DFT results

BeZnTeSe (space group Pmc21) by GGA-PBEsol → conventional cell volume (Z = 2) 176.6 Å³
cubic VMnGa2 (space group F-43m) by GGA-PBEsol → conventional cell volume (Z = 4) 201.9 Å³